NaTl4In3Br8 (R-3m) by r2SCAN+rVV10 => energy separation between the two highest valence bands 0.00 eV
O6Pr6S7Ti2 (P2_1/m) by r²SCAN => energy separation between the two highest valence bands 0.08 eV
defect stannite CdIn2Te4 by r2SCAN+rVV10 => energy separation between the two highest valence bands 0.00 eV
Ba2CaF12Zn3 (R-3m) by r²SCAN => energy separation between the two highest valence bands 0.36 eV
HfLa2O5 (Pnma) by r²SCAN => energy separation between the two highest valence bands 0.00 eV
NOSbTh2 (I-4m2) by r²SCAN => energy separation between the two highest valence bands 0.00 eV
F8MgNa6 (Fm-3m) by r²SCAN => energy separation between the two highest valence bands 0.00 eV
Al6Cd4MoO16 (I-43m) by r²SCAN => energy separation between the two highest valence bands 0.00 eV